Simulation summary

[r²SCAN] PdNi3 (I4/mmm): shear modulus = 80 GPa
[r²SCAN] InCu4Sc5 (P4/mmm): shear modulus = 44.7 GPa, Young's modulus = 115 GPa, Poisson ratio = 0.29, density = 5.47 g/cm³, hydrostatic bulk modulus = 90.3 GPa, universal anisotropy index = 0.44
[r²SCAN] Pt5WV4 (P4/mmm): shear modulus = 137 GPa, Young's modulus = 340 GPa, Poisson ratio = 0.24, density = 15.6 g/cm³, hydrostatic bulk modulus = 221 GPa, universal anisotropy index = 1.1
[r2SCAN+U] Mn2VO7P (Cm): shear modulus = 36.3 GPa, Young's modulus = 96.4 GPa, Poisson ratio = 0.33, density = 3.81 g/cm³, hydrostatic bulk modulus = 81.8 GPa, universal anisotropy index = 1.8
[r²SCAN] BiPdLa (P6_3mc): shear modulus = 28 GPa, Young's modulus = 76 GPa; vs experiment: BiPdLa (half-Heusler, F-43m): Young's modulus 83 GPa (polycrystal, spark plasma sintered, PEM)
[r²SCAN] Ti9C6Bi2 (C2/m): shear modulus = 91 GPa, Young's modulus = 227 GPa
[r²SCAN] Mn2Pb7Si6O21 (P-1): shear modulus = 32 GPa, Young's modulus = 80 GPa
[r²SCAN] SnInMn2 (I4mm): shear modulus = 42 GPa, Young's modulus = 104 GPa
[r2SCAN+D4] Si3C2S2 (P-4m2): shear modulus = 45 GPa, Young's modulus = 109 GPa
[r2SCAN+rVV10] AuRbBr3 (C2/m): shear modulus = 5.9 GPa, Young's modulus = 15.9 GPa, Poisson ratio = 0.35, density = 5.35 g/cm³, hydrostatic bulk modulus = 17.7 GPa, universal anisotropy index = 4.4
[r²SCAN] HfLa7 (Fm-3m): shear modulus = 13.4 GPa, Young's modulus = 34.5 GPa, Poisson ratio = 0.29, density = 6.97 g/cm³, hydrostatic bulk modulus = 27.6 GPa, universal anisotropy index = 0.92
[r²SCAN] RuScLiTe (F-43m): shear modulus = 58 GPa, Young's modulus = 149 GPa
[r2SCAN+U] RhMnLiO4 (P4_122): shear modulus = 64 GPa, Young's modulus = 166 GPa
[r2SCAN+rVV10] Mg2Ba5Sb5F (Cmcm): shear modulus = 23.4 GPa, Young's modulus = 57.9 GPa, Poisson ratio = 0.24, density = 5.10 g/cm³, hydrostatic bulk modulus = 36.6 GPa, universal anisotropy index = 0.42
[r²SCAN] La4GaAl3 (Pmm2): shear modulus = 15.9 GPa, Young's modulus = 42.5 GPa, Poisson ratio = 0.34, density = 4.99 g/cm³, hydrostatic bulk modulus = 44.2 GPa, universal anisotropy index = 9.6
[r²SCAN] Mg4Zn3Ga4 (P2/m): shear modulus = 18.3 GPa, Young's modulus = 49.7 GPa, Poisson ratio = 0.36, density = 4.86 g/cm³, hydrostatic bulk modulus = 52.3 GPa, universal anisotropy index = 1.5
[r²SCAN] Ba2Ge3O8 (P-3): shear modulus = 37 GPa, Young's modulus = 97 GPa
[r²SCAN] ZnP2S6 (C2/c): shear modulus = 19.7 GPa, Young's modulus = 48.1 GPa, Poisson ratio = 0.22, density = 2.67 g/cm³, hydrostatic bulk modulus = 28.1 GPa, universal anisotropy index = 0.86
[r²SCAN] Pd6SiSb (Pmc2_1): shear modulus = 23 GPa, Young's modulus = 64 GPa
[r²SCAN] GaInCu2S4 (I-42m): shear modulus = 32.4 GPa, Young's modulus = 85.7 GPa, Poisson ratio = 0.32, density = 4.60 g/cm³, hydrostatic bulk modulus = 80.1 GPa, universal anisotropy index = 0.93
[r2SCAN+rVV10] MoCu2Se4 (I-42m): shear modulus = 20 GPa, Young's modulus = 49 GPa
[r2SCAN+U] NiBiO3 (R-3): shear modulus = 48.8 GPa, Young's modulus = 131 GPa, Poisson ratio = 0.34, density = 8.35 g/cm³, hydrostatic bulk modulus = 137 GPa, universal anisotropy index = 0.35
[r²SCAN] Sc4AsS3 (I4/mmm): shear modulus = 61.4 GPa, Young's modulus = 153 GPa, Poisson ratio = 0.25, density = 3.95 g/cm³, hydrostatic bulk modulus = 101 GPa, universal anisotropy index = 0.97
[r²SCAN] ScCoZn (Imma): shear modulus = 54.1 GPa, Young's modulus = 140 GPa, Poisson ratio = 0.29, density = 6.22 g/cm³, hydrostatic bulk modulus = 110 GPa, universal anisotropy index = 0.40
[r2SCAN+rVV10] Lu2CdSe4 (Fd-3m): shear modulus = 20 GPa, Young's modulus = 55 GPa
[r²SCAN] CsC2O2 (C2/m): shear modulus = 6.7 GPa, Young's modulus = 17.9 GPa, Poisson ratio = 0.34, density = 3.33 g/cm³, hydrostatic bulk modulus = 15.1 GPa, universal anisotropy index = 2.3
[r²SCAN] SnZn2Rh4Fe (P4/mmm): shear modulus = 92.1 GPa, Young's modulus = 240 GPa, Poisson ratio = 0.30, density = 10.6 g/cm³, hydrostatic bulk modulus = 201 GPa, universal anisotropy index = 0.28
[r²SCAN] NiLaAs (P-6m2): shear modulus = 44.3 GPa, Young's modulus = 116 GPa, Poisson ratio = 0.31, density = 7.34 g/cm³, hydrostatic bulk modulus = 101 GPa, universal anisotropy index = 0.07
[r²SCAN] Sn3YS6 (P2_1/m): shear modulus = 15.0 GPa, Young's modulus = 39.1 GPa, Poisson ratio = 0.31, density = 4.35 g/cm³, hydrostatic bulk modulus = 27.0 GPa, universal anisotropy index = 7.2
[r²SCAN] Ga2Pd4LaCa (P-6m2): shear modulus = 29.7 GPa, Young's modulus = 79.0 GPa, Poisson ratio = 0.33, density = 7.74 g/cm³, hydrostatic bulk modulus = 72.1 GPa, universal anisotropy index = 0.45
[r²SCAN] AuPdRhZr (Pmmm): shear modulus = 88.2 GPa, Young's modulus = 230 GPa, Poisson ratio = 0.31, density = 12.7 g/cm³, hydrostatic bulk modulus = 197 GPa, universal anisotropy index = 0.32
[r²SCAN] Zr2ReB3 (Cmcm): shear modulus = 179.4 GPa, Young's modulus = 433 GPa